Ni2S3O9 (space group No. 176) by DFT-r2SCAN → total magnetic moment per formula unit 0.00 μB
Zr2ZnN (space group No. 63) by DFT-r2SCAN → magnetic moment 0.00 μB/formula unit
B19 TiAu martensite by DFT-r2SCAN → magnetic moment per formula unit 0.00 μB
Ni4Pt2O9 (space group P-3c1) by r2SCAN+U → total magnetic moment per formula unit 6.0 μB
Mg3InSb5Se6S6 (space group No. 8) by r2SCANh → magnetic moment 0.00 μB per formula unit
FeCo (space group R-3m) by DFT-r2SCAN → total spin moment 4.73 μB per formula unit
Cu2Cr2GeO6 (space group No. 12) by r2SCAN+U → magnetic moment 0.00 μB per formula unit
CaLa5 (space group No. 123) by DFT-r2SCAN → magnetic moment 0.00 μB/formula unit
PtFe3 (space group No. 166) by DFT (LDA) → magnetic moment per formula unit 8.24 μB
TaFeRuAl (space group F-43m) by DFT-r2SCAN → magnetic moment 0.00 μB per formula unit
FeCo2Ir2 (space group No. 166) by DFT-r2SCAN → net moment 0.97 μB per formula unit
TiNbS4 (space group No. 12) by r2SCAN+rVV10 → total magnetic moment per formula unit 0.00 μB
Cs2U2ZrSe6 (space group No. 12) by r2SCAN+rVV10 → total magnetic moment 6.00 μB/formula unit
Au3Co2NiO6 (space group No. 12) by PBEsol+SOC (remark: not the ground state) → net magnetic moment 1.07 μB/formula unit
cobalt(II) oxide (space group No. 119) by DFT-PBEsol → total magnetic moment 0.00 μB/formula unit
Ce3Al4Si6 (space group No. 164) by DFT-r2SCAN (remark: the magnetic order is undecided) → net moment 3.11 μB/formula unit